First-principles data

## orthorhombic Li$_{3}$BiTe$_{4}$ (Cmmm, no. 65)
r2SCAN results
cell volume V: 427.1 Å³
number of atoms in the cell: 16

## hexagonal CaSiTeO$_{6}$ (P-6c2, no. 188)
PBEsol results
unit cell volume: 214.7 Å³
number of formula units Z: 2

## hexagonal Rh$_{4}$IrB$_{4}$ (P6$_{3}$/mmc, no. 194)
r2SCAN results
volume of the conventional unit cell: 194.9 Å³
number of formula units Z: 2
volume per atom: 10.83 Å³

## rhombohedral K$_{4}$CdBi$_{2}$ (R-3m, no. 166)
r2SCAN results
volume of the conventional unit cell (hexagonal axes, 21 atoms): 987.9 Å³